Calculated properties

Q: What does PET-OMat-S (machine-learned potential) give for CrC₂ (space group P6₄22)?
A: The unit-cell volume (9 atoms) is 64.83 Å³.

Q: What does PET-MAD-S 1.6 (machine-learned potential) give for Ir₃RhAl₄ (space group P2/m)?
A: The unit-cell volume (Z = 1) is 110.5 Å³.

Task: estimate the r2SCAN meta-GGA result for HfTi₂VCN₃ (space group P4/mmm).
Answer: unit-cell volume 80.88 Å³ and number of atoms in the cell 8

Q: What does r2SCAN meta-GGA give for KAuTe₂ (space group P4/mbm)?
A: The unit-cell volume (Z = 2) is 273.0 Å³.

Task: estimate the PET-OMat-S (machine-learned potential) result for Ta₂GeTe (space group Imm2).
Answer: unit-cell volume (8 atoms) 157.7 Å³ and volume per atom 19.72 Å³

Q: What does DFT-LDA give for In₂AlAs₃ (space group P3̄m1)?
A: The unit-cell volume (Z = 1) is 124.5 Å³ and the volume per atom is 20.75 Å³.

Q: What does r2SCAN+SOC give for Na₄BaSr₃As₄ (space group P4̄3m)?
A: The unit-cell volume is 384.4 Å³ and the number of formula units Z is 1.

Q: What does DFT (PBEsol) give for HfZr3SnB2N2 (space group P63mc)?
A: The unit-cell volume is 239.4 Å³, the number of atoms in the cell is 18 and the volume per atom is 13.30 Å³.

Task: estimate the r2SCAN+U result for NiNpSn₂O₈ (space group Cmmm).
Answer: unit-cell volume (24 atoms) 297.6 Å³

Q: What does r2SCAN+U give for Ba₂CoInO₅ (space group P2₁)?
A: The unit-cell volume (Z = 2) is 284.2 Å³.

Q: What does DFT (PBE) give for Yb2SbF7 (space group Cmcm)?
A: The unit-cell volume (40 atoms) is 594.8 Å³.

Q: What does DFT (PBEsol) give for InAl₅NAs₅ (space group P3m1)?
A: The unit-cell volume (Z = 1) is 258.8 Å³ and the volume per atom is 21.56 Å³.

Q: What does DFT-LDA give for ZrIn₈ (space group I4/mmm)?
A: The unit-cell volume (Z = 2) is 418.0 Å³.

Q: What does r2SCAN meta-GGA give for L1₁-ordered PtCu?
A: The unit-cell volume (hexagonal axes) is 81.89 Å³ and the number of formula units Z is 3.

Task: estimate the r2SCAN meta-GGA result for NaAlTe₂ (space group Pna2₁).
Answer: unit-cell volume (Z = 4) 549.8 Å³

Task: estimate the DFT (PBEsol) result for MnFe₅Ni₆ (space group Cmmm).
Answer: unit-cell volume (24 atoms) 259.5 Å³

Task: estimate the PBE+D3 result for B1 MnO (remark: D3 may have made this false).
Answer: unit-cell volume (8 atoms) 88.48 Å³

Task: estimate the r2SCAN meta-GGA result for MgAuCl3 (space group R-3) (remark: doubtful: it relaxed to a cell whose proportions differ from the given one's by over 8%).
Answer: unit-cell volume (hexagonal axes, Z = 6) 676.4 Å³

Q: What does PET-MAD-S 1.6 (machine-learned potential) give for SnGe (space group I4̄m2)?
A: The unit-cell volume (4 atoms) is 93.55 Å³.

Q: What does DFT (PBEsol) give for Ir₂AgAuSn₈ (space group I4/mmm)?
A: The unit-cell volume is 549.5 Å³, the number of formula units Z is 2 and the volume per atom is 22.90 Å³.

Task: estimate the HSE06 hybrid DFT result for Pb2GeSn (space group Pmm2).
Answer: unit-cell volume 281.4 Å³ and number of formula units Z 2

Task: estimate the rVV10 result for C₃F₅AuClN (space group P2₁/m).
Answer: unit-cell volume 345.3 Å³, number of atoms in the cell 22 and volume per atom 15.70 Å³

Q: What does r2SCAN+D4 give for C₂N₄SeS (space group Pc)?
A: The unit-cell volume is 264.3 Å³, the number of formula units Z is 2 and the volume per atom is 16.52 Å³.

Q: What does DFT (PBEsol) give for InGaTeS₅ (space group P1)?
A: The unit-cell volume is 209.8 Å³ and the number of formula units Z is 1.

Q: What does DFT-LDA give for vacancy-ordered double perovskite Rb2TiCl6 (space group Fm-3m)?
A: The unit-cell volume (Z = 4) is 876.4 Å³.

Q: What does r2SCAN meta-GGA give for NbWO₄ (space group P1̄)?
A: The unit-cell volume is 137.3 Å³, the number of atoms in the cell is 12 and the volume per atom is 11.44 Å³.

Task: estimate the r2SCAN meta-GGA result for Sc₈Pd₂Pt (space group C2/m).
Answer: unit-cell volume (22 atoms) 461.6 Å³ and volume per atom 20.98 Å³

Q: What does r2SCAN meta-GGA give for galena (PbS) (space group Fm-3m)?
A: The unit-cell volume is 213.2 Å³ and the number of formula units Z is 4.

Q: What does DFT (PBEsol) give for Cu2ZnPbO4 (space group C2/m)?
A: The unit-cell volume is 212.9 Å³ and the number of formula units Z is 2.

Q: What does DFT (PBE) give for A15 Mo₃Ge?
A: The unit-cell volume is 121.8 Å³ and the number of formula units Z is 2.

Q: What does r2SCAN meta-GGA give for Pa₃Ir₃Sb₄ (space group I4̄3d)?
A: The unit-cell volume (Z = 4) is 897.6 Å³.

Task: estimate the OFR2 result for LaNi₃ZnAl (space group P2/m).
Answer: unit-cell volume (Z = 1) 91.46 Å³ and volume per atom 15.24 Å³